DFT results

Q: What does r²SCAN give for Be2GeSiP4 (I-4, No. 82)?
A: The mass density is 2.95 g cm⁻³, the energy relative to the most stable decomposition products is 0 meV per atom and the energy of cohesion is 4.11 eV atom⁻¹.

Task: estimate the r2SCAN+rVV10 result for amorphous As40Ge19Se41 (remark: a learned potential made the glass).
Answer: ρ 4.456 g cm⁻³, Young's modulus 20.004 GPa, average coordination number 2.777, bond length (mean) 2.436 angstrom and formation energy per atom -0.053 eV atom⁻¹

Task: estimate the r2SCAN+rVV10 result for Al2O3-doped TiO2 glass (11.7 mol% Al2O3) (remark: a learned potential made the glass).
Answer: ρ 3.75 g cm⁻³

Q: What does r²SCAN give for Cr4C3N (R3m)?
A: The mass density is 6.46 g cm⁻³, the energy relative to the most stable decomposition products is 150 meV per atom, the energy of cohesion is 5.27 eV atom⁻¹ and the density of states at the Fermi level is 0.31 per eV per atom.

Task: estimate the r²SCAN result for TiMoCo6 (P-6m2, No. 187).
Answer: mass density 9.265 g cm⁻³, mean nearest-neighbor separation 2.442 angstrom, unit cell dimension a 5.038 angstrom, c-axis length 4.055 angstrom and mean distance d_avg of the 12 nearest atoms from the Ti site 2.528 angstrom

Task: estimate the r²SCAN result for Y2Sc3Ni3 (P21/c, No. 14).
Answer: mass density 4.99 g cm⁻³, energy relative to the most stable decomposition products 18 meV per atom, energy of cohesion 4.62 eV atom⁻¹ and density of states at the Fermi level 1.03 per eV per atom

Q: What does r2SCANh give for Mg7Be8PbSn16P32 (P-4)?
A: The mass density is 3.86 g cm⁻³.

Q: What does r²SCAN give for Ag3PS4 (Pmn21, No. 31)?
A: The mass density is 4.66 g cm⁻³, the energy relative to the most stable decomposition products is -21 meV per atom and the energy of cohesion is 3.24 eV atom⁻¹.

Q: What does r²SCAN give for Ti2Nb3B2 (Pmmn, No. 59)?
A: The mass density is 6.82 g cm⁻³, the energy relative to the most stable decomposition products is 45 meV per atom, the energy of cohesion is 6.33 eV atom⁻¹ and the density of states at the Fermi level is 0.87 per eV per atom.

Q: What does r²SCAN give for Ta11Ga4 (P2/m, No. 10)?
A: The mass density is 14.67 g cm⁻³, the energy of cohesion is 6.80 eV atom⁻¹ and the density of states at the Fermi level is 0.57 per eV per atom.

Q: What does r²SCAN give for Fe55Si45 glass (remark: a learned potential made the glass; some cells are partly ordered)?
A: The ρ is 6.16 g cm⁻³.

In experiments on AgFeO2 (delafossite, R-3m), the density is 6.39 g/cm³ (single crystal, Berman balance in toluene).
Task: estimate the r²SCAN result for AgFeO2 (Pna21).
Answer: mass density 5.91 g cm⁻³, energy relative to the most stable decomposition products 33 meV per atom and energy of cohesion 4.39 eV atom⁻¹

Q: What does r²SCAN give for Li2SrAg2 (I4/mmm, No. 139)?
A: The mass density is 4.48 g cm⁻³, the energy relative to the most stable decomposition products is 19 meV per atom, the energy of cohesion is 2.32 eV atom⁻¹ and the density of states at the Fermi level is 0.45 per eV per atom.

Q: What does r2SCAN+rVV10 give for LaCo2As3 (Pbcm, No. 57)?
A: The mass density is 7.73 g cm⁻³, the energy relative to the most stable decomposition products is 134 meV per atom, the energy of cohesion is 4.53 eV atom⁻¹ and the density of states at the Fermi level is 0.43 per eV per atom.

Task: estimate the r²SCAN result for RuZn6 (Pm-3, No. 200).
Answer: mass density 7.53 g cm⁻³, energy relative to the most stable decomposition products 268 meV per atom, energy of cohesion 2.04 eV atom⁻¹ and density of states at the Fermi level 0.45 per eV per atom

Q: What does r²SCAN give for VW2S4 (C2/m, No. 12)?
A: The mass density is 7.830 g cm⁻³, the mean nearest-neighbor separation is 2.427 angstrom, the unit cell dimension a is 13.11 angstrom, the unit-cell edge length b is 3.253 angstrom, the c-axis length is 5.922 angstrom and the β angle of the conventional unit cell is 113.3 °.

Q: What does r2SCAN+rVV10 give for amorphous Si94Mg6 oxynitride with 73% N (remark: a learned potential made the glass)?
A: The ρ is 2.87 g cm⁻³.

Task: estimate the optB86b-vdW result for In2GeS2 (P-3m1).
Answer: mass density 4.66 g cm⁻³ and energy relative to the most stable decomposition products 24 meV per atom

Task: estimate the r²SCAN result for Zr50Mo39Ni11 glass (remark: a learned potential made the glass).
Answer: ρ 7.893 g cm⁻³, average coordination number 12.547, bond length (mean) 3.015 angstrom and formation energy per atom 0.071 eV atom⁻¹

Q: What does r²SCAN give for Ta4CrRu3N4 (I4mm, No. 107)?
A: The mass density is 13.40 g cm⁻³, the mean nearest-neighbor separation is 2.117 angstrom, the unit cell dimension a is 4.260 angstrom, the c-axis length is 15.49 angstrom, the average Cr nearest-neighbor distance is 2.082 angstrom and the average Ru nearest-neighbor distance is 2.101 angstrom.

Q: What does r2SCAN+rVV10 give for CoGeS4 (P1, No. 1) (spin polarisation off)?
A: The mass density is 3.95 g cm⁻³, the energy of cohesion is 3.93 eV atom⁻¹ and the density of states at the Fermi level is 0.395 per eV per atom.

Q: What does r²SCAN give for FeRh4 (I4/m, No. 87)?
A: The mass density is 11.48 g cm⁻³, the energy relative to the most stable decomposition products is 29 meV per atom, the energy of cohesion is 5.35 eV atom⁻¹ and the density of states at the Fermi level is 1.08 per eV per atom.

Q: What does r2SCAN+rVV10 give for Si0.68Al0.32O0.75N0.72 glass (remark: a learned potential made the glass)?
A: The ρ is 2.906 g cm⁻³, the Young's modulus is 163.990 GPa, the mean number of nearest neighbours around a cation is 4.088, the bond length (mean) is 1.746 angstrom and the formation energy per atom is -2.020 eV atom⁻¹.

Q: What does r²SCAN give for Sc3AuN (C2/c, No. 15)?
A: The mass density is 6.82 g cm⁻³.